First-principles data

When a silicon-for-gallium substitution in trigonal BaInGaF6 in P3m1 is calculated with r²SCAN with HSE06 band edges, the free-to-bound emission linewidth at 300 K (hole capture in charge state 0) is 0.90 eV.

When a nitrogen-for-oxygen substitution in monoclinic Na2CaZrSi2O7F2 in P21/c (site 4e at 0.13 0.65 0.84) is calculated with r²SCAN with HSE06 band edges, the free-to-bound emission linewidth at 300 K (electron capture in charge state 0) is 0.87 eV.